DFT results

Crystal & Space group & Functional & Result \\
\hline
PtGaAl$_2$ & Cmcm & r²SCAN+rVV10 & cell volume 261.7 Å³; number of formula units Z 4 \\
Ca3Pm3Tl2ON & P4mm & r²SCAN+rVV10 & cell volume (10 atoms) 235.2 Å³ \\
Cd$_4$Au$_4$In$_3$Sn & P$\bar{4}$3m & PBEsol & unit cell volume 272.5 Å³; number of formula units Z 1; volume per atom 22.71 Å³ \\
Cs$_2$YGaBr$_6$ & R$\bar{3}$ & r²SCAN+rVV10 & volume of the conventional unit cell (hexagonal axes) 1114 Å³; number of atoms in the cell 30; volume per atom 37.14 Å³ \\
YCuOSe & P4/nmm & MACE-MPA-0 (machine-learned potential) & cell volume (8 atoms) 135.7 Å³ \\
V$_2$PdAsS$_4$ & P$\bar{3}$m1 & PET-MAD-S 1.6 (machine-learned potential) & unit-cell volume 133.0 Å³; number of atoms in the cell 8; volume per atom 16.63 Å³ \\
In$_3$AlS$_6$ & Cm & rVV10 & unit cell volume 465.9 Å³; number of formula units Z 2 \\
Sr$_3$Zn$_6$Al$_3$PbGe$_2$ & Fmm2 & r2SCAN & conventional cell volume 1284 Å³; number of atoms in the cell 60; volume per atom 21.39 Å³ \\